Computed values

With LDA, we obtain for In3GaSe4 [#156] (-0.8% uniaxial strain along [11-20]) (remark: doubtful: the gap is so narrow that the bands may be inverted) a harmonic mean of the directional hole effective masses of 0.107 m₀.
With r2SCAN, we obtain for Cd2Zn4S5Te [P3] (-4.5% biaxial strain in the (0001) plane) a harmonic mean of the directional hole effective masses of 0.411 m₀, a strain-induced change in total energy of 39.56 meV/atom and a mean in-plane stress σ_∥ (positive = tensile) of -6.272 GPa.